DFT results

GGA-PBE gives vanadium(II) oxide (space group No. 139) a unit cell volume of 39.33 Å³, a number of formula units Z of 2 and a volume per atom of 9.833 Å³.

r²SCAN gives Be8RuS16Zn7 (space group No. 1) a unit cell volume (32 atoms) of 544.3 Å³.